Computed values

r2SCAN with HSE06 band edges predicts that a RuGa/H-terminated diamond(110) stack (remark: this method failed its lab check) has a ΦBn of 4.89 eV and a ΦBp of 0.40 eV.
HSE06 hybrid DFT gives AgC3N2H6S (P-1, No. 2) a high-frequency dielectric constant ε∞ of 3.09, a refraction index of 1.76, a refractive index anisotropy (Δn) of 0.270, a R (below Eg) of 0.075 and an optical polarizability of 13.5 Å³ per formula unit.
r2SCAN meta-GGA gives SrCa3IrO6 (C2, No. 5) a magnetic moment of 0.0 μB per atom.
r2SCAN meta-GGA gives Ti4GaGeN2 (P-6m2, No. 187) a lightness (L*) of 79, a CIELAB a* of -4, a CIE 1976 b* coordinate of 4 and a chroma (C*ab) of 5.
r2SCAN+SOC predicts that AgGeSiP3 (Cm, No. 8) (remark: The undoped crystal's own electrons and holes change the coefficient by 10 μV/K or more up to 10²⁰ per cm³ at 300 K, up to 10²⁰ at 600 K and up to 10²⁰ at 900 K, and the second set's often at heavier doping and lower temperature too. Those values, of which some even have their sign reversed, hang on the overlap, and on giving electrons and holes the same relaxation time. r2SCAN can close a real gap. HSE06 gives these bands a gap of 0.31 eV) has an undoped Seebeck coefficient along the best-conducting direction at 300 K of -28 μV/K, an undoped Seebeck coefficient along the best-conducting direction at 600 K of -53 μV/K, an undoped Seebeck coefficient along the best-conducting direction at 900 K of -61 μV/K, an undoped Seebeck coefficient along the second-best conducting direction at 300 K of -77 μV/K, an undoped Seebeck coefficient along the second-best conducting direction at 600 K of -82 μV/K and an undoped Seebeck coefficient along the second-best conducting direction at 900 K of -84 μV/K.
r2SCAN meta-GGA predicts that CuAg2In4 (C2/m, No. 12) has a real part of the dielectric function at 633 nm of -26 and an imaginary dielectric function ε2(633 nm) of 20.
HSE06 hybrid DFT predicts that PrHoH2Br4 (P-6m2) (remark: 4f levels left out) has a computed Eg (direct) of 4.42 eV.
r2SCAN meta-GGA predicts that Sr6CSeCl6 (P4/mmm, No. 123) has a computed energy band gap of 0.0 eV.
r2SCAN+rVV10 gives CsAg2BrCl2 (P21/m) an energy above hull (E_hull) of 27 meV/atom, an atomization energy per atom of 3.00 eV atom⁻¹ and a mass per unit volume of 4.80 g/cm^3.
r2SCAN+U predicts that calcite-type manganese carbonate has an average spin moment per Mn atom including induced moments of 5 μ_B.
r2SCAN+rVV10 with HSE06 band edges gives the MgTiO3(10-14) [R-3]/CdS(110) [F-43m] interface a barrier height for holes going from MgTiO3 to CdS of -1.98 eV and a barrier height for electrons going from CdS to MgTiO3 of 1.18 eV.
r2SCAN meta-GGA predicts that bismuth magnesium titanate (R3, No. 146) (remark: signs depend on the cell's orientation) has a linear electrooptic coefficient r33 (electronic only) of 1.20 pm/V, a linear electrooptic coefficient r13 (electronic only) of 0.74 pm/V, a linear electrooptic coefficient r51 (electronic only) of 0.81 pm/V, a linear electrooptic coefficient r11 (electronic only) of 0.25 pm/V, a linear electrooptic coefficient r41 (electronic only) of 0.00 pm/V and a linear electrooptic coefficient r22 (electronic only) of -0.17 pm/V.
r2SCAN+rVV10 gives CoTe3 (Pnnm) a mass per unit volume of 7.62 g/cm^3, a decomposition energy (negative if stable) of 27 meV/atom, an atomization energy per atom of 3.24 eV atom⁻¹ and a N(EF) of 0.18 per eV per atom.
r2SCAN meta-GGA predicts that Ti4Pd5Cu (P4/mmm, No. 123) has a 3d-projected local density of states at the Fermi level per eV per titanium atom of 0.93, a 4d-projected local density of states at the Fermi level per eV per palladium atom of 0.19 and a 3d-projected local density of states at the Fermi level per eV per copper atom of 0.056.
vdW-DF3-opt1 predicts that V2Se (P4/nmm, No. 129) has a lowest zone-center optical phonon frequency (negative if imaginary) of 48.12 cm^-1.
r2SCAN+rVV10 shifted to the HSE06 gap gives Cs2SiCl6 (Fm-3m, No. 225) a photon energy hν at the 10 per micron onset of direct absorption of 7.97 eV, a direct optical absorption coefficient α at λ = 589 nm of 0.00 per μm and a limiting efficiency of a 0.5-micrometre-thick solar cell based on the direct absorption spectrum of 0.0 %.
r2SCAN meta-GGA predicts that SrTi(BO3)2 (R-3, No. 148) has a frequency of the highest phonon mode of 1401 cm^-1, a frequency of the highest longitudinal optical (LO) mode at the Γ point of 1400 cm^-1, a DOS-weighted average phonon frequency ωav of 517 cm^-1, a first-moment Debye temperature of 991 K, a largest phonon band gap of 205 cm^-1 and a zero-point energy correction of 96.1 meV/atom.
r2SCAN meta-GGA gives MnPd6Pt2 (C2/m) a 3d-projected local density of states at the Fermi level per eV per manganese atom of 0.27, a 4d-projected local density of states at the Fermi level per eV per palladium atom of 1.38 and a 5d-projected local density of states at the Fermi level per eV per platinum atom of 1.61.
r2SCAN meta-GGA predicts that Hf3Ni2RhAl3 (P-62m, No. 189) has an Al 3p electron count per atom (filled states) of 2.4 and an occupied Al 3p band center relative to the Fermi level of -3.12 eV.
r2SCAN+U gives a neutral Ni vacancy (VNi) in ilmenite-type nickel titanate (under nickel-rich conditions) a ΔEf of 5.0 eV.
the study of adsorption in HSE06+D4 (starting from r2SCAN's structures) predicts that PtIn(11-1) (C2/m, No. 12) has an energy of adsorption of hydrogen from D4-corrected HSE06 of -0.48 eV, an energy of adsorption of sulfur from D4-corrected HSE06 of -0.87 eV and a HSE06-D4 adsorption energy of H relative to that of S of 0.39 eV.
r2SCAN meta-GGA gives Ba3Mn2IrO9 (R-3m, No. 166) a ΔEf of -2.3 eV atom⁻¹.
r2SCAN+rVV10 gives glassy Sb40S32Se28 (remark: a learned potential made the glass) a high-frequency dielectric constant of 9.01 and a static dielectric constant (electronic + ionic) of 24.4.
r2SCAN+rVV10 with HSE06 band edges gives a substitutional Si impurity at the N site (SiN) in CdCON2H4Cl2 (P-1, No. 2) (2i site, fractional coordinates 0.23, 0.84, 0.42, in equilibrium with the competing phases the host would decompose into) a defect formation energy of the +1 charge state for EF at the valence band edge of 5.02 eV, a defect formation energy of the 0 charge state for EF at the valence band edge of 8.47 eV and a defect formation energy of the -1 charge state for EF at the valence band edge of 11.38 eV.